Calculated properties

r2SCAN+SOC predicts that TiCu3 [P6_3/mmc, no. 194] has a cell volume of 102.3 Å³, a number of atoms in the cell of 8 and a volume per atom of 12.78 Å³.